With r²SCAN+rVV10, we obtain for tetragonal Mn₅PtAs₂ (P4/nmm) a unit cell volume (Z = 4) of 494.1 Å³.
With DFT (PBEsol), we obtain for monoclinic Zr₂CoSb (P2₁/m) a unit cell volume (Z = 2) of 153.5 Å³.
With SevenNet-l3i5 (machine-learned potential), we obtain for tetragonal Tb₂O₂Te (I4/mmm) a unit cell volume of 196.5 Å³ and a number of atoms in the cell of 10.
With PET-OMAD-S (machine-learned potential), we obtain for orthorhombic Cd₂HgSe₃ (Cmc2₁) a unit cell volume (24 atoms) of 680.5 Å³ and a volume per atom of 28.35 Å³.
Calculations on SrMgIn2O5 (P21/m) with r2SCAN meta-GGA yield a unit cell volume of 931.0 Å³, a number of atoms in the cell of 72 and a volume per atom of 12.93 Å³.
With r2SCAN meta-GGA, we obtain for tetragonal Mg₃Ru₂ (P4/mbm) a unit cell volume (10 atoms) of 171.9 Å³.
Calculations on rhombohedral GaAl (R3̄m) with DFT (PBE) yield a unit cell volume (hexagonal axes, 6 atoms) of 104.5 Å³.
Calculations on trigonal Mg₃O₂(TeO₃) (P3̄m1) with r²SCAN+rVV10 yield a unit cell volume (18 atoms) of 236.2 Å³ and a volume per atom of 13.12 Å³.